First-principles data

When Y3ScO (Pm-3m) is calculated with HISS, the cell volume V (5 atoms) is 118.0 Å³.

We ran DFT-r2SCAN on MgZn3W4Se16 (C2) and found that its cell volume V (48 atoms) is 1206 Å³ and its volume per atom is 25.13 Å³.

We ran r2SCAN+rVV10 on Ir4Cd2B3 (P-3m1) and found that its cell volume V is 123.4 Å³ and its number of atoms in the cell is 9.

We ran DFT (LDA) on NaCl-type hafnium(IV) carbide and found that its cell volume V (8 atoms) is 95.97 Å³.

When IrNi7 (Fm-3m) is calculated with DFT-PBEsol, the cell volume V is 350.2 Å³ and the number of formula units Z is 4.

When NbPt2Si3 (Pmc2_1) is calculated with PET-OMAD-S (machine-learned potential), the cell volume V is 180.6 Å³ and the number of atoms in the cell is 12.

When ZrMgSi (P-6m2) is calculated with OFR2, the cell volume V (Z = 1) is 54.55 Å³ and the volume per atom is 18.18 Å³.

When CuAu-ordered InGaSb2 (P-4m2) is calculated with DFT (LDA), the cell volume V is 122.8 Å³ and the number of atoms in the cell is 4.